Computed values

1. Pd7InSb2As2 (I4/mmm, No. 139): r2SCAN cell volume (24 atoms) 464.4 Å³, volume per atom 19.35 Å³